{"formula": "Ag2HgGeSe2Te2", "sg": "Fmm2", "xc": "PBEsol+D3(BJ)", "remark": "doubtful: it includes the strain energy of another functional's geometry", "enthalpy of formation [eV atom⁻¹]": -0.01}
{"formula": "Mo₅Ir", "sg": "Cmmm", "xc": "HSE", "enthalpy of formation [eV atom⁻¹]": 0.10}
{"formula": "zinc iodate", "sg": "P2₁", "xc": "r²SCAN", "enthalpy of formation [eV atom⁻¹]": -0.63}
{"formula": "Cu₂HfTe₃", "sg": "P2₁/m", "xc": "DFT-LDA", "remark": "doubtful: it includes the strain energy of another functional's geometry", "enthalpy of formation [eV atom⁻¹]": -0.35}
{"formula": "AuSb4", "sg": "P21/c", "xc": "r²SCAN+rVV10", "enthalpy of formation [eV atom⁻¹]": 0.05}
{"formula": "VCrGeC", "sg": "P3̄m1", "xc": "GGA-PBEsol", "enthalpy of formation [eV atom⁻¹]": -0.36}
{"formula": "AgBi2Cl8", "sg": "P-1", "xc": "r²SCAN+rVV10", "enthalpy of formation [eV atom⁻¹]": -0.99}
{"formula": "BaGeAs2", "sg": "I-42d", "xc": "r²SCAN", "enthalpy of formation [eV atom⁻¹]": -0.71}